At the r²SCAN level, La3Cu2Zn7 (space group R-3m) shows a ρλ product along the least favorable axis of 16.1 ×10⁻¹⁶ Ω m². At the HSE06 + spin-orbit coupling level, holes in Ba2MgAsP (space group Cmc21) shows a thermoelectric power (TEP) at 900 K with doping of 1e+18 per cubic centimetre of 634 μV/K, a thermoelectric power (TEP) at 900 K with doping of 1e+19 per cubic centimetre of 438 μV/K, a thermoelectric power (TEP) at 900 K with doping of 1e+20 per cubic centimetre of 249 μV/K and a thermoelectric power (TEP) at 900 K with doping of 1e+21 per cubic centimetre of 99 μV/K. At the PBEsol level, Fe3Pt (space group Immm) shows a phonon-limited electrical resistivity at 300 K in the lowest-resistivity direction of 3.82 micro-ohm cm, an average current spin polarisation with electron–phonon scattering alone of 90 %, a magnitude of the mean phonon-limited current spin polarization of 90 % and a largest phonon-limited transport spin polarisation along any direction of 94 %. According to r²SCAN+rVV10, CaHg3 (space group P63/mmc) has a G of 13 GPa and an elastic modulus of 37 GPa. According to r²SCAN, Na2Hg(SO4)2 (space group C2/c) has a ΔH_f of -1.6 eV/atom. At the r²SCAN level, ScNiSi2 (space group Immm) shows a ΔH_f of -0.7 eV/atom. At the r²SCAN level, Sc4Rh2Pd (space group R-3m) shows an imaginary part of the interband dielectric function at 3 eV of 8.8 and an imaginary part of the interband dielectric function at 5 eV of 12. According to r²SCAN, Rh2VSn (space group I4/mmm) (remark: metallic, and in good metals electrons carry most of the heat) has a ratio of bulk to shear moduli (K/G) of 2.33, a P-wave velocity V_P of 5.43 km s⁻¹, a transverse wave speed c_T of 2.84 km s⁻¹, a mean acoustic wave velocity of 3.18 km s⁻¹, a θ_D of 381 K and a κ_min of 1.0 W m-1 K-1.